DFT results

| formula | space group | theory | total magnetization from a noncollinear calculation [μB per formula unit] |
|---|---|---|---|
| K2NaFe3O6 | Cmc2_1, No. 36 | r²SCAN+U, by a search for non-collinear orders | 0.00 |